r2SCAN predicts that MgRuSi [#69] has an energy above the ground-state hull of 51 meV atom⁻¹, a cohesion energy of 4.69 eV atom⁻¹, a N(E$_{F}$) of 0.09 per eV per atom, a Sommerfeld constant without mass enhancement of 0.63 mJ/(mol K²) and a ρ of 5.08 g/cm^3.